DFT results

Task: estimate the r2SCAN result for Ga4Zn3RhSr2 [P-4m2, #115].
Answer: width of the hyperbolic region 0.00 eV and mean interband ε″ (800–2500 nm) 40

Q: What does r2SCAN+U give for CuCa2F6 [Cmce, #64]?
A: The Cu magnetic moment is 0.79 Bohr magnetons.

Task: estimate the r2SCAN result for Nb incorporated on the W sublattice paired with O incorporated on the S sublattice in 2H-WS2.
Answer: relative energy of the most stable configuration found at 3.96 Å separation (q = -1, closest pair set to zero) 0.17 eV, relative energy of the most stable configuration found at 4.6 Å separation (q = -1, closest pair set to zero) 0.21 eV and relative energy of the most stable configuration found at 5.06 Å separation (q = -1, closest pair set to zero) 0.15 eV

Task: estimate the r2SCAN result for Li2SiO3 [Cmc21] (remark: without LO-TO splitting).
Answer: maximum zone-center phonon frequency (no LO-TO splitting) 1035 cm⁻¹

Q: What does RPA@r2SCAN give for zincblende SrO [F-43m, #216]?
A: The enthalpy of formation is -2.80 eV/atom.
In the lab, SrO (NaCl type, Fm-3m) shows a formation enthalpy of -592 kJ/mol (298 K).

Q: What does r2SCAN+rVV10 shifted to the HSE06 gap give for ErTbSe2Br2 [Pmm2, #25] (remark: 4f levels left out)?
A: The E_onset (direct absorption, α = 1/μm) is 3.79 eV, the calculated blueshift of the absorption onset from the bandgap is 0.64 eV, the E_onset (direct absorption, α = 10/μm) is 3.90 eV, the direct contribution to the absorption coefficient at 589 nm is 0.00 per μm and the η_max of an ideal 0.5 μm thick solar cell (direct transitions only) is 0.6 %.

Q: What does PBEsol give for KNa2Pb2Cl8 [P-1] (remark: doubtful: the average over energy may be far from the value at the Fermi level itself, and can even change the other way)?
A: The electronic density of states near the Fermi level (within about 0.4 eV) is 0.306 states/eV per atom.

Task: estimate the HSE06 result for hexagonal Mn3Ge [P63/mmc] (+2.4% biaxial strain in the (0001) plane).
Answer: softest optical mode frequency at q = 0 (negative if unstable) 77.81 cm⁻¹

Q: What does r2SCAN give for Zr2Hf3MgN6 [C2/m, #12]?
A: The Zr NQCC (absolute value) is 2.60 MHz and the highest NQR transition frequency for Zr is 0.778 MHz.

Task: estimate the r2SCAN result for Ni2Co5Fe [I4/mmm, #139].
Answer: single-crystal elastic constant C11 247 GPa, single-crystal elastic constant C12 213 GPa, single-crystal elastic constant C13 166 GPa, single-crystal elastic constant C33 269 GPa, single-crystal elastic constant C44 123 GPa and single-crystal elastic constant C66 134 GPa

Q: What does r2SCAN give for NaBN2H6 [P2_1/c, #14]?
A: The electron polaron coupling constant α is 4.23, the electron polaron stabilization energy is 187 meV, the conduction-band polaron mass is 3.8 m₀, the hole Fröhlich parameter α_h is 14.0 and the effective LO phonon energy ħω_LO is 41 meV.

Q: What does r2SCAN with HSE06 band edges give for a Pt-site vacancy in Pt2Ba5O9 [P321, #150] (defect at 2d (1/3, 2/3, 0.9), optimal synthesis conditions for its formation)?
A: The formation energy (charge +1, Fermi level at VBM) is 3.38 eV and the formation energy (charge -4, Fermi level at VBM) is 8.30 eV.

Q: What does r2SCAN give for Ga incorporated on the Ge sublattice (next to 5 Ge, 2 Ta and 3 W) in WTa2Ge6 [C222, #21] (1-in-24 replacement)?
A: The length of lattice vector a is 4.911 angstrom, the cell parameter along the b axis is 8.582 angstrom, the lattice parameter c is 6.706 angstrom, the avg. dopant–NN distance (10 neighbors) is 2.764 angstrom and the relative change in volume per atom is -0.048 %.

Q: What does r2SCAN+rVV10 give for C10H10N6O [C2/c, #15]?
A: The electron DOS effective mass is 6.6 m₀, the effective conduction band density of states (300 K) is 4.2e+20 cm⁻³, the energy distance from the lowest conduction band to the next is 0.24 eV, the hole effective mass is 3.7 m₀, the m_dh* is 3.3 m₀ and the effective density of states in the valence band at 300 K is 1.5e+20 cm⁻³.

Task: estimate the r2SCAN + SOC result for free holes in Ag2S2O7 [P-1, #2] (remark: The holes are so heavy that they may hop rather than move in bands, which the calculation assumes).
Answer: Seebeck coefficient α for a doping density of 1e+18/cm³ at 300 K 743 μV/K, Seebeck coefficient α for a doping density of 1e+19/cm³ at 300 K 545 μV/K, Seebeck coefficient α for a doping density of 1e+20/cm³ at 300 K 347 μV/K and Seebeck coefficient α for a doping density of 1e+21/cm³ at 300 K 152 μV/K

Task: estimate the r2SCAN+rVV10 result for MgHPO3·6H2O [R3].
Answer: electron DOS effective mass 0.80 m₀, effective conduction band density of states (300 K) 1.8e+19 cm⁻³, energy distance from the lowest conduction band to the next 2.32 eV, m_dh* 18 m₀, effective density of states in the valence band at 300 K 1.9e+21 cm⁻³ and splitting of the top two valence bands 0.36 eV

Task: estimate the r2SCAN with HSE06 band edges result for N on Si's site in YSi3N5 [P212121] (site 4a at 0.03 0.66 0.84, in the growth that favours it most) (remark: further charges may be stable).
Answer: midgap formation energy 7.11 eV

Task: estimate the r2SCAN result for FrK2Yb(PO4)2 [P-3m1].
Answer: Yb magnetic moment 0.93 Bohr magnetons

Task: estimate the r2SCAN+rVV10 with HSE06 band edges result for interstitial Al in h-BN [P63/mmc] (remark: further charges may be stable).
Answer: emission FWHM at 300 K for electron capture in charge state +3 0.65 eV

Task: estimate the r2SCAN+rVV10 result for CdCuAgGeSe4 [I-4, #82] (remark: may be too low, without LO-TO splitting).
Answer: maximum phonon wavenumber 277 cm⁻¹

Q: What does r2SCAN+rVV10 give for In4HgAs4Se [R3m, #160]?
A: The cell volume per atom is 28.3 Å³ per atom.

Q: What does r2SCAN give for K2Mg3F8 [C2/m]?
A: The Mg–F nearest-neighbor distance is 1.97 angstrom and the K–F nearest-neighbor distance is 2.55 angstrom.

Task: estimate the PBEsol result for In3ZnSr2 [Cm, #8] (constrained to the Sr2MgIn3 lattice).
Answer: electronic density of states near the Fermi level (within about 0.2 eV) 0.383 states/eV per atom, direction-averaged Drude plasma frequency 3.155 eV and mean ρ_0 × λ over crystal directions 27.51 10⁻¹⁶ Ω m²

Q: What does r2SCAN with HSE06 band edges give for a Na interstitial defect in C-type Sc2O3 (remark: further charges may be stable)?
A: The (+/0) thermodynamic transition level above the valence band edge is 4.92 eV and the (+/0) thermodynamic transition level below the conduction band edge is 0.77 eV.